When intermetallic MnNiInSn (space group F-43m, No. 216) is calculated with PW91 (remark: another spin order may be lower), the magnetic moment is 4.01 μB per formula unit.
When Cu2MgO4 (copper magnesium oxide) (space group P2/c, No. 13) is calculated with r²SCAN, the magnetic moment is 0.00 μB per formula unit.
We ran r2SCAN+rVV10 on Au2IrWSe6 (gold iridium tungsten selenide) (space group P21/m, No. 11) and found that its total magnetization is 0.00 μB per formula unit.
When Dy2Rh6B (dysprosium rhodium boride) (space group Fm-3m, No. 225) is calculated with r²SCAN (remark: 4f moments left out), the net magnetic moment is 0.00 μB per formula unit.